| Crystal | Symmetry | Theory | Result |
|---|---|---|---|
| FeHf4Si | P4/mcc, no. 124 | r²SCAN | conventional cell volume 221.4 Å³; number of atoms in the cell 12 |
| Nb14WPd | Cmmm | r²SCAN | unit-cell volume (32 atoms) 563.8 Å³; volume per atom 17.62 Å³ |
| GaHf2In3Pd6 | Cmmm, no. 65 | GGA-PBEsol | volume of the conventional unit cell (24 atoms) 407.4 Å³ |
| Al6PAs5 | C222, no. 21 | PET-OMAD-S (machine-learned potential) | unit cell volume (Z = 2) 539.1 Å³ |
| Cr2B3 | Cmcm, no. 63 | r²SCAN | conventional cell volume 159.2 Å³; number of formula units Z 4 |
| hexagonal niobium diboride | - | HSE | cell volume (3 atoms) 27.32 Å³ |
| Al2VAsO8 | F-43m | r²SCAN | unit cell volume (48 atoms) 512.1 Å³ |
| SrCuIrGe2 | I-4m2 | PET-OMat-S (machine-learned potential) | unit cell volume (Z = 2) 194.2 Å³ |
| Ga2Sr2Se5 | Ima2, no. 46 | GGA-PBEsol | unit cell volume (36 atoms) 958.2 Å³ |
| In3GaP3Sb | Cm, no. 8 | PET-OMat-S (machine-learned potential) | cell volume (16 atoms) 437.1 Å³ |
| RuPtSiS3 | P21, no. 4 | r²SCAN | conventional cell volume 187.9 Å³; number of formula units Z 2 |
| In2BBi3 | Cm, no. 8 | optB88-vdW | cell volume V 335.8 Å³; number of formula units Z 2 |
| uranium diarsenide | Pnma, no. 62 | r²SCAN | volume of the unit cell 265.6 Å³; number of formula units Z 4 |
| Cu2Y2Ge | Cmmm, no. 65 | GGA-PBEsol | unit cell volume 190.3 Å³; number of formula units Z 2; volume per atom 19.03 Å³ |
| C10H9Cl2NO3 | P-1, no. 2 | r2SCAN+rVV10 | cell volume (Z = 2) 525.5 Å³; volume per atom 10.51 Å³ |
| PbFe3Ge2 | P-6m2, no. 187 | MACE-MPA-0 (machine-learned potential) | cell volume 100.3 Å³; number of formula units Z 1 |